Simulation summary

- trigonal CoNiCu in P3m1, #156: GGA-PBE (remark: other calculations of this phase find no net moment) magnetic moment per formula unit 2.12 μB